Calculated properties

According to PET-OMAD-S (machine-learned potential), zinc-blende CdS in F4̄3m has an average linear CTE at 300 K of 3.477 ppm/°C, a mean Gruneisen parameter ⟨γ⟩ (300 K) of 0.405, a C_p(300 K) of 46.42 J/(mol K) and a S_298.15 of 73.10 J/(mol K). When CdS (P63mc) is measured, the standard entropy is 69 J/(mol K) (298 K). When CdS (wurtzite, P63mc) is measured, the linear thermal expansion coefficient is 4 10⁻⁶/K, the Grüneisen parameter is -0.8 (low-temperature limit, from thermal expansion) and the heat capacity is 47.4 J/(mol K) (298 K).
According to DFT (PBEsol), InBP2 in P-4m2 has an average linear CTE at 300 K of 4.136 ppm/°C, a mean Gruneisen parameter ⟨γ⟩ (300 K) of 0.652, a C_p(300 K) of 80.60 J/(mol K) and a S_298.15 of 89.36 J/(mol K).
According to DFT (PBEsol), half-Heusler YNiSb has a lowest Γ-point phonon frequency excluding acoustic modes (imaginary reported as negative) of 172.8 cm^-1, an average linear CTE at 300 K of 10.59 ppm/°C, a mean Gruneisen parameter ⟨γ⟩ (300 K) of 1.675, a C_p(300 K) of 72.39 J/(mol K) and a S_298.15 of 102.12 J/(mol K).
According to a learned potential, quasi-harmonic to first order, at constant pressure, on a structure that the potential relaxed and DFT didn't, Zr6RhGe2 in P-62m has a constant-pressure heat capacity at 300 K from a machine-learning potential of 216.9 J/(mol K).